DFT results

tetragonal NaLiAl2Te4 in No. 82
functional: PBEsol
unit cell volume: 506.9 Å³
number of formula units Z: 2